- orthorhombic Rb2Te2 (rubidium telluride) (Pbam, #55), gap: HSE06, wavelength: 589, thickness: 500: r²SCAN with spin-orbit coupling, by independent particles and with the shift to HSE06's gap, at long wavelengths zero-frequency IPA refractive index n(0) including spin–orbit interaction 2.30, Δn(ω→0) (IPA+SOC) 0.556